{"compound": "C6ILi", "space_group": "P3m1, no. 156", "method": "r2SCAN+rVV10", "volume of the conventional unit cell (8 atoms) [Å³]": 116.0, "volume per atom [Å³]": 14.50}
{"compound": "A15 IrNb3", "method": "PBEsol", "volume of the conventional unit cell (Z = 2) [Å³]": 133.4}
{"compound": "BaMnP2", "space_group": "P21/m, no. 11", "method": "r²SCAN", "volume of the conventional unit cell [Å³]": 186.9, "number of formula units Z": 2}
{"compound": "ordered Sr0.8Ca0.2O", "space_group": "I4/m, no. 87", "method": "PBEsol", "volume of the conventional unit cell (20 atoms) [Å³]": 323.2}
{"compound": "Cu3InMg2", "space_group": "Cmmm, no. 65", "method": "HSE06", "volume of the conventional unit cell (12 atoms) [Å³]": 191.9}
{"compound": "β-H2NiO2", "method": "PBE", "volume of the conventional unit cell [Å³]": 40.95, "number of atoms in the cell": 5}
{"compound": "LuNi2Zr", "space_group": "Amm2, no. 38", "method": "r²SCAN", "volume of the conventional unit cell (Z = 2) [Å³]": 138.6}
{"compound": "GeInPt5", "space_group": "P4/mmm, no. 123", "method": "AM05", "volume of the conventional unit cell (7 atoms) [Å³]": 112.3, "volume per atom [Å³]": 16.05}